{"compound": "La3Zn3As3N2", "space_group": "Pmmn", "system": "(012) facet", "method": "r2SCAN", "non-dissociative CH4 adsorption energy with the r2SCAN functional [eV]": -0.23}